First-principles data

crystal, symmetry, method, calculated bandgap energy [eV]
IrPtRh₂, P2/m, PBEsol, 0.00